Computed values

1. C11H10CdN2O5 (space group P-1, #2): r2SCAN+rVV10 electron effective mass mn* (density of states) 6.7 m_0, 300 K effective density of conduction-band states NC 4.3e+20 cm⁻³, energy distance from the lowest conduction band to the next 0.10 eV, effective hole mass 11 m_0, m*_DOS,h 9.0 m_0, NV (300 K) 6.8e+20 cm⁻³
2. MgTiO3 (space group I4/mcm): r2SCAN electron effective mass mn* (density of states) 3.1 m_0, 300 K effective density of conduction-band states NC 1.4e+20 cm⁻³, energy distance from the lowest conduction band to the next 0.10 eV, effective hole mass 0.90 m_0, m*_DOS,h 5.2 m_0, NV (300 K) 3e+20 cm⁻³
3. K3YTa2O8 (space group P-3m1, #164): r2SCAN electron effective mass mn* (density of states) 0.54 m_0, 300 K effective density of conduction-band states NC 1e+19 cm⁻³, energy distance from the lowest conduction band to the next 0.22 eV, effective hole mass 4.4 m_0, m*_DOS,h 9.4 m_0, NV (300 K) 7.2e+20 cm⁻³
4. garnet-type Ca3Ga2Ge3O12: r2SCAN electron effective mass mn* (density of states) 0.35 m_0, 300 K effective density of conduction-band states NC 5.3e+18 cm⁻³, energy distance from the lowest conduction band to the next 2.07 eV, effective hole mass 4.9 m_0, m*_DOS,h 7.9 m_0, NV (300 K) 5.6e+20 cm⁻³